formula  space group  system  method  remark  result
Fd-3m LuRh2(100) on Fm-3m SrO(100)  -  -  r2SCAN+rVV10  this method failed a lab check: work of separation  interface separation energy 1.63 J/m^2
CaSnO<sub>3</sub> (calcium stannate)  R-3  Ga-for-Sn substitution, x_Ga = 12.5%  DFT-PBEsol  -  net spin magnetisation per cell 1 Bohr magnetons; largest single-site spin moment (m<sub>max</sub>) 0.110 Bohr magnetons